| formula | symmetry | case | method | remark | result |
|---|---|---|---|---|---|
| C3NTa4 | Pm-3m | dilute Cu solute | r2SCAN | it replaces Ta | enthalpy of solution at saturation 1.36 eV; volume change -0.8 Å³ per solute atom; E_bind of the solute with its most strongly bound neighboring vacancy 0.50 eV |
| strontium hexafluorozirconate | Cmme | interstitial Sr (Sr_i) | r²SCAN with HSE06 band edges | further charges may be stable | (2+/+) charge transition level above the VBM 6.90 eV; (2+/+) charge transition level below the CBM 1.82 eV; (+/0) charge transition level above the VBM 7.81 eV; (+/0) charge transition level below the CBM 0.91 eV |